{"compound": "CsInBr2", "space_group": "R-3m", "method": "DFT-LDA", "formation energy [eV per atom]": -1.4}
{"compound": "Sb on CdS(0001)", "method": "r2SCAN meta-GGA", "interface energy [J/m²]": 0.53}
{"compound": "ZnAl3ZrN5", "space_group": "R3m", "system": "gap: HSE06, wavelength: 589, thickness: 500", "method": "r2SCAN with independent particles and HSE06's gap", "spread of the onset of absorption between polarisations [eV]": 0.29, "absorption coefficient at 589 nm [per μm]": 0.00, "limiting solar efficiency of a film 500 nm thick [%]": 0.1, "electronic permittivity by independent particles": 5.33, "Abbe number": 19.6}
{"compound": "AlB3C3", "space_group": "R-3c", "method": "the RPA on formation and cohesion (on r2SCAN's orbitals)", "cohesive energy by the RPA [eV per atom]": 5.96, "formation energy by the RPA [eV per atom]": -0.06}
{"compound": "Sr8Bi4OF2", "space_group": "I4/mmm", "method": "r2SCAN+rVV10", "gap slope with pressure [meV/GPa]": -33.6, "calculated gap slope with log volume [eV]": 1.46, "calculated least direct gap slope with log volume [eV]": 1.46, "hydrostatic bulk modulus [GPa]": 43.3}
{"compound": "Tl3MnIn3Cl8", "space_group": "R-3m", "method": "r2SCAN+U+rVV10", "field gradient Vzz (Tl) [×10²¹ V/m²]": 7.91, "field gradient's asymmetry (Tl)": 0.42, "field gradient Vzz (Mn) [×10²¹ V/m²]": 0.082, "field gradient's asymmetry (Mn)": 0.00, "quadrupole coupling size (Mn) [MHz]": 0.651, "highest NQR line (Mn) [MHz]": 0.195}
{"compound": "CsZn4BiAs2", "space_group": "P4/mmm", "system": "+2% uniaxial strain along [001], other dimensions held", "method": "HISS", "remark": "doubtful", "calculated smallest direct gap [eV]": 0.385}
{"compound": "orthorhombic CdP2", "system": "Tl at the Cd position (Tl_Cd), 1 in 8", "method": "PET-OMAD-S (machine-learned potential)", "substitution energy [eV]": 1.0}
{"compound": "tetragonal Ruddlesden-Popper Sr3Hf2O7", "space_group": "I4/mmm", "system": "(001)-oriented surface, O termination above Sr", "method": "r2SCAN meta-GGA", "calculated gap at face [eV]": 3.83}
{"compound": "C16H10O6", "space_group": "P21/c", "method": "r2SCAN+rVV10", "energy above hull [meV/atom]": 217, "cohesive energy [eV/atom]": 5.47, "density [g/cm³]": 1.62}
{"compound": "C16H14N2O5", "space_group": "P-1", "method": "r2SCAN+rVV10", "energy above hull [meV/atom]": 377, "cohesive energy [eV/atom]": 4.98, "density [g/cm³]": 1.53}
{"compound": "La6SbP2Te3", "space_group": "C2/m", "method": "r2SCAN+rVV10", "states at Fermi level with spin-orbit coupling [per eV per atom]": 0.39}
{"compound": "Ti6CSe2", "space_group": "C2/m", "method": "r2SCAN meta-GGA", "formation energy [eV per atom]": -0.9}
{"compound": "Fe3ZnC", "space_group": "R-3m", "method": "r2SCAN meta-GGA", "net magnetic moment [μB per atom]": 0.0}
{"compound": "Ba2MnTaO6", "space_group": "I4/mmm", "method": "r2SCAN+U", "field gradient Vzz (Ba) [×10²¹ V/m²]": 1.64, "field gradient's asymmetry (Ba)": 0.00, "quadrupole coupling size (Ba) [MHz]": 9.38, "highest NQR line (Ba) [MHz]": 4.69, "field gradient Vzz (Mn) [×10²¹ V/m²]": -1.87, "field gradient's asymmetry (Mn)": 0.01}
{"compound": "MoSe2", "space_group": "P-6m2", "method": "r2SCAN + SOC", "valence spin splitting [meV]": 0.00, "conduction spin splitting [meV]": 26}